Calculated properties

| Compound | Space group | Case | Functional | Remark | Result |
|---|---|---|---|---|---|
| K2MnCr2Se6 | No. 12 | - | r2SCAN+rVV10 | - | mean Bader charge on potassium atoms 0.80 e; mean Bader charge on manganese atoms 1.20 e; mean Bader charge on chromium atoms 1.28 e; mean Bader charge on selenium atoms -0.89 e |
| Cu2MgSnTe4 | No. 82 | p-type carriers | r2SCAN+SOC | The undoped crystal's own electrons and holes change the coefficient by 10 μV/K or more up to 10¹⁹ per cm³ at 300 K, up to 10²⁰ at 600 K and up to 10²⁰ at 900 K, and the second set's often at heavier doping and lower temperature too. Those values, of which some even have their sign reversed, hang on the gap, and on giving electrons and holes the same relaxation time. r2SCAN usually makes a gap too narrow. HSE06 gives these bands a gap of 0.54 eV | (S²σ/τ)_max at T = 600 K subject to abs(S) ≥ 100 μV/K 18 ×10¹⁰ W/(m K² s) |